crystal; space group; method; result
HfMo5; Cmmm; r2SCAN; "plasma frequency 6.90 eV; rms Fermi velocity 7.40 ×10⁵ m/s; resistivity times mean free path 8.12 ×10⁻¹⁶ Ω m²; lowest plasma frequency 6.72 eV; highest plasma frequency 7.16 eV; resistivity times mean free path along best axis 7.92 ×10⁻¹⁶ Ω m²"
Sr2Zn3; Cmcm; r2SCAN; "plasma frequency 4.13 eV; rms Fermi velocity 4.76 ×10⁵ m/s; resistivity times mean free path 15.6 ×10⁻¹⁶ Ω m²; lowest plasma frequency 3.40 eV; highest plasma frequency 4.69 eV; resistivity times mean free path along best axis 12.5 ×10⁻¹⁶ Ω m²"
V3Mn2Rh; P4/mmm; r2SCAN; "plasma frequency 4.36 eV; rms Fermi velocity 4.06 ×10⁵ m/s; resistivity times mean free path 12.0 ×10⁻¹⁶ Ω m²; lowest plasma frequency 4.20 eV; highest plasma frequency 4.66 eV; resistivity times mean free path along best axis 11.8 ×10⁻¹⁶ Ω m²"
Ba2Mg4Sn3Ge; P-4m2; r2SCAN; "plasma frequency 4.21 eV; rms Fermi velocity 9.24 ×10⁵ m/s; resistivity times mean free path 28.8 ×10⁻¹⁶ Ω m²; lowest plasma frequency 0.67 eV; highest plasma frequency 5.13 eV; resistivity times mean free path along best axis 19.5 ×10⁻¹⁶ Ω m²"
ZrAsSe; Immm; r2SCAN; "plasma frequency 1.35 eV; rms Fermi velocity 3.39 ×10⁵ m/s; resistivity times mean free path 106 ×10⁻¹⁶ Ω m²; lowest plasma frequency 0.68 eV; highest plasma frequency 2.05 eV; resistivity times mean free path along best axis 49.5 ×10⁻¹⁶ Ω m²"
Ni5Ga; C2/m; r2SCAN; "plasma frequency 5.21 eV; rms Fermi velocity 3.60 ×10⁵ m/s; resistivity times mean free path 8.42 ×10⁻¹⁶ Ω m²; lowest plasma frequency 4.91 eV; highest plasma frequency 5.49 eV; resistivity times mean free path along best axis 7.84 ×10⁻¹⁶ Ω m²"
SrPd2SiAs; I4mm; r2SCAN; "plasma frequency 4.59 eV; rms Fermi velocity 6.11 ×10⁵ m/s; resistivity times mean free path 14.5 ×10⁻¹⁶ Ω m²; lowest plasma frequency 3.98 eV; highest plasma frequency 5.60 eV; resistivity times mean free path along best axis 10.4 ×10⁻¹⁶ Ω m²"
Ta4PtSi; P4/mcc; r2SCAN; "plasma frequency 2.63 eV; rms Fermi velocity 2.23 ×10⁵ m/s; resistivity times mean free path 17.8 ×10⁻¹⁶ Ω m²; lowest plasma frequency 2.41 eV; highest plasma frequency 3.03 eV; resistivity times mean free path along best axis 14.0 ×10⁻¹⁶ Ω m²"
Sc5Pd4Ag; P4/mmm; r2SCAN; "plasma frequency 5.74 eV; rms Fermi velocity 5.91 ×10⁵ m/s; resistivity times mean free path 9.15 ×10⁻¹⁶ Ω m²; lowest plasma frequency 5.06 eV; highest plasma frequency 6.05 eV; resistivity times mean free path along best axis 8.54 ×10⁻¹⁶ Ω m²"
ScZrNiIr; F-43m; r2SCAN; "plasma frequency 3.60 eV; rms Fermi velocity 3.35 ×10⁵ m/s; resistivity times mean free path 13.7 ×10⁻¹⁶ Ω m²"
Y2Au3Ga5; P-4m2; r2SCAN; "plasma frequency 5.13 eV; rms Fermi velocity 7.78 ×10⁵ m/s; resistivity times mean free path 15.6 ×10⁻¹⁶ Ω m²; lowest plasma frequency 4.20 eV; highest plasma frequency 5.53 eV; resistivity times mean free path along best axis 13.6 ×10⁻¹⁶ Ω m²"
La2MgRh4P3; P-4m2; r2SCAN; "plasma frequency 2.91 eV; rms Fermi velocity 3.63 ×10⁵ m/s; resistivity times mean free path 22.9 ×10⁻¹⁶ Ω m²; lowest plasma frequency 2.22 eV; highest plasma frequency 3.19 eV; resistivity times mean free path along best axis 19.4 ×10⁻¹⁶ Ω m²"
Pd4Ga3Si; R3; r2SCAN; "plasma frequency 4.65 eV; rms Fermi velocity 8.00 ×10⁵ m/s; resistivity times mean free path 18.9 ×10⁻¹⁶ Ω m²; lowest plasma frequency 4.62 eV; highest plasma frequency 4.71 eV; resistivity times mean free path along best axis 18.8 ×10⁻¹⁶ Ω m²"
Pd3InSb2; Cmcm; r2SCAN; "plasma frequency 4.87 eV; rms Fermi velocity 7.13 ×10⁵ m/s; resistivity times mean free path 16.1 ×10⁻¹⁶ Ω m²; lowest plasma frequency 4.57 eV; highest plasma frequency 5.18 eV; resistivity times mean free path along best axis 12.6 ×10⁻¹⁶ Ω m²"
SrIr12B6; R-3m; r2SCAN; "plasma frequency 2.86 eV; rms Fermi velocity 2.48 ×10⁵ m/s; resistivity times mean free path 16.5 ×10⁻¹⁶ Ω m²; lowest plasma frequency 2.73 eV; highest plasma frequency 3.11 eV; resistivity times mean free path along best axis 16.4 ×10⁻¹⁶ Ω m²"
Nb2NiPd; P4/mmm; r2SCAN; "plasma frequency 6.21 eV; rms Fermi velocity 5.35 ×10⁵ m/s; resistivity times mean free path 7.48 ×10⁻¹⁶ Ω m²; lowest plasma frequency 6.10 eV; highest plasma frequency 6.41 eV; resistivity times mean free path along best axis 7.07 ×10⁻¹⁶ Ω m²"
ZrCoCuSi2; I-4m2; r2SCAN; "plasma frequency 2.15 eV; rms Fermi velocity 2.99 ×10⁵ m/s; resistivity times mean free path 34.9 ×10⁻¹⁶ Ω m²; lowest plasma frequency 1.95 eV; highest plasma frequency 2.49 eV; resistivity times mean free path along best axis 27.2 ×10⁻¹⁶ Ω m²"
Ta2V4C3P3; C2/c; r2SCAN; "plasma frequency 3.29 eV; rms Fermi velocity 3.43 ×10⁵ m/s; resistivity times mean free path 16.3 ×10⁻¹⁶ Ω m²; lowest plasma frequency 3.21 eV; highest plasma frequency 3.42 eV; resistivity times mean free path along best axis 15.3 ×10⁻¹⁶ Ω m²"
Sr3Fe2PtO9; P-3m1; r2SCAN+U; "plasma frequency 1.93 eV; rms Fermi velocity 2.12 ×10⁵ m/s; resistivity times mean free path 31.8 ×10⁻¹⁶ Ω m²; lowest plasma frequency 1.42 eV; highest plasma frequency 2.14 eV; resistivity times mean free path along best axis 25.8 ×10⁻¹⁶ Ω m²"
HfRhAl; Pnma; r2SCAN; "plasma frequency 2.68 eV; rms Fermi velocity 3.55 ×10⁵ m/s; resistivity times mean free path 25.9 ×10⁻¹⁶ Ω m²; lowest plasma frequency 2.44 eV; highest plasma frequency 2.96 eV; resistivity times mean free path along best axis 23.0 ×10⁻¹⁶ Ω m²"
Ca2PtSi2; P4/mbm; r2SCAN; "plasma frequency 2.70 eV; rms Fermi velocity 3.93 ×10⁵ m/s; resistivity times mean free path 32.1 ×10⁻¹⁶ Ω m²; lowest plasma frequency 1.76 eV; highest plasma frequency 3.07 eV; resistivity times mean free path along best axis 26.3 ×10⁻¹⁶ Ω m²"
SrYPt4Si4; P4mm; r2SCAN; "plasma frequency 4.67 eV; rms Fermi velocity 5.96 ×10⁵ m/s; resistivity times mean free path 13.9 ×10⁻¹⁶ Ω m²; lowest plasma frequency 2.04 eV; highest plasma frequency 5.54 eV; resistivity times mean free path along best axis 9.93 ×10⁻¹⁶ Ω m²"
Ba3Ru2TaO9; P63/mmc; r2SCAN; "plasma frequency 0.76 eV; rms Fermi velocity 1.14 ×10⁵ m/s; resistivity times mean free path 109 ×10⁻¹⁶ Ω m²; lowest plasma frequency 0.67 eV; highest plasma frequency 0.80 eV; resistivity times mean free path along best axis 98.5 ×10⁻¹⁶ Ω m²"
PdAg2Zn4; P2/m; r2SCAN; "plasma frequency 7.27 eV; rms Fermi velocity 10.3 ×10⁵ m/s; resistivity times mean free path 10.1 ×10⁻¹⁶ Ω m²; lowest plasma frequency 6.78 eV; highest plasma frequency 7.97 eV; resistivity times mean free path along best axis 8.80 ×10⁻¹⁶ Ω m²"